DFT results

When NiBaO₂ in Cmcm (+2.4% shear deformation between [001] and [010]) is calculated with DFT (PBEsol), the minimum optical phonon frequency ω_min at the Γ point (imaginary modes negative) is 22.96 cm⁻¹.